DFT results

Na3GdMn2O6 (space group P-1)
functional: r2SCAN+U+rVV10
volume of the conventional unit cell: 142.9 Å³
number of formula units Z: 1

K₄HClBr₂ (space group P2/m)
functional: PET-MAD-S 1.6 (machine-learned potential)
volume of the conventional unit cell: 255.0 Å³
number of atoms in the cell: 8
volume per atom: 31.88 Å³

Pd3In (space group Pmmn)
functional: hybrid DFT (HSE06)
volume of the conventional unit cell (Z = 2): 128.3 Å³

Li₃Y₂Sb₃ (lithium yttrium antimonide) (space group R-3m)
functional: DFT (PBE)
volume of the conventional unit cell (hexagonal axes): 561.1 Å³
number of atoms in the cell: 24

Lu₅Si₃ (lutetium silicide) (space group P6₃/mcm)
functional: BEEF-vdW
volume of the conventional unit cell (Z = 2): 359.7 Å³

Sc₆As₂PSb₃ (space group C2/m)
functional: hybrid DFT (HSE06)
volume of the conventional unit cell: 537.3 Å³
number of formula units Z: 2

Mg-Hf-Al compound MgHfAl (space group Cmcm)
functional: DFT (r2SCAN)
volume of the conventional unit cell (156 atoms): 3128 Å³

BaNiTiO4 (space group Fmm2)
functional: r2SCAN+U
volume of the conventional unit cell (280 atoms): 3413 Å³
volume per atom: 12.19 Å³